First-principles data

As1 Cs1 Ga1 H1 in #156
functional: r2SCAN+rVV10
hull distance: 0.0 meV per atom
cohesive energy (E_coh): 2.79 eV per atom
ρ: 4.81 g cm⁻³